{"formula": "ordered K0.625Na0.375Ta0.625Nb0.375O3", "sg": "P1", "xc": "r²SCAN with the gap of HSE06, with independent particles", "largest principal refractive index in the long-wavelength limit": 2.12, "effective single-oscillator energy [eV]": 7.6}